Calculated properties

Q: What does r2SCAN give for the cesium lithium titanium sulfide CsLiTiS$_{3}$ (Cmcm)?
A: The E$_{f}$ is -1.58 eV atom⁻¹.

Task: estimate the HSE06 result for C6H6N6S (P21/c).
Answer: calculated minimum direct band gap 4.77 eV and calculated band gap in the presence of spin-orbit coupling 4.76 eV

Task: estimate the HSE06+SOC result for the interface of In$_{0.6875}$Al$_{0.3125}$As$_{0.125}$Sb$_{0.875}$ with Al$_{0.375}$Ga$_{0.625}$Sb on a (001) Al$_{0.375}$Ga$_{0.625}$Sb substrate.
Answer: conduction band discontinuity ΔE$_{c}$ (positive if higher in the second layer) 0.275 eV, valence band discontinuity ΔE$_{v}$ (positive if higher in the first layer) 0.143 eV, calculated bandgap of the first layer 0.631 eV and calculated bandgap of the second layer 1.05 eV

Q: What does HSE06 give for TaNi (Pm-3m) (remark: doubtful: a missing or small moment may come from starting with too little spin, or none)?
A: The density of electronic states g(E) within roughly 0.2 eV on either side of the Fermi level is 1.188 states/eV per atom and the avg. Fermi velocity v$_{F}$ is 3.703 10⁵ m/s.